[r2SCAN] V3S4 in C2/m, at 300 K: lattice thermal conductivity (a) = 11 W/(m K), lattice thermal conductivity (b) = 13 W/(m K), lattice thermal conductivity (c) = 12 W/(m K)
[r2SCAN] L12 AgPt3, at 600 K (remark: metallic, and in good metals electrons carry most of the heat; by r2SCAN, their part is 82 W/(m K) at 300 K; the lattice part leaves out scattering by electrons, so may be too high): lattice thermal conductivity = 2.5 W/(m K), isotopically pure lattice thermal conductivity = 2.5 W/(m K), lattice thermal conductivity in 100 nm grains = 2.2 W/(m K), lattice thermal diffusivity = 0.96 mm²/s, isochoric heat capacity = 2.63 MJ/(m³ K), heat capacity weighted anharmonic linewidth percent of frequency = 4.1